Compound & System & Functional & Remark & Result \\
\hline
amorphous ZrO2 & Ti on Zr's site, mean over sites & HSE06 & this method failed its lab check; a learned potential made the glass & effective correlation energy U (charge -1) 1.23 eV \\
amorphous Y2O3 & interstitial N, mean over sites & HSE06 & this method failed its lab check; a learned potential made the glass & effective correlation energy U (charge 0) 0.43 eV; effective correlation energy U (charge -1) 1.08 eV; effective correlation energy U (charge -2) -0.80 eV \\